Simulation summary

r²SCAN gives Ho6O12W (R-3, rhombohedral) a Bader volume averaged over Ho sites of 13.0 Å³, a Bader volume averaged over W sites of 8.7 Å³ and a Bader volume averaged over O sites of 13.7 Å³. r²SCAN gives PRu5Ta2 (Pbam, orthorhombic) a Bader volume averaged over Ta sites of 12.0 Å³, a Bader volume averaged over Ru sites of 15.2 Å³ and a Bader volume averaged over P sites of 13.4 Å³. r²SCAN gives TaMoMn4 (F-43m) a Bader volume averaged over Ta sites of 16.1 Å³, a Bader volume averaged over Mo sites of 17.6 Å³ and a Bader volume averaged over Mn sites of 12.7 Å³. r²SCAN predicts that Cu2Mg3Pt (P-3m1, trigonal) has a Bader volume averaged over Mg sites of 5.5 Å³, a Bader volume averaged over Pt sites of 31.7 Å³ and a Bader volume averaged over Cu sites of 21.7 Å³.